formula & space group & functional & conventional cell volume (Z = 8) [Å³] \\
\hline
Ni2PbO4 & Fd-3m & HSE12 & 648.8 \\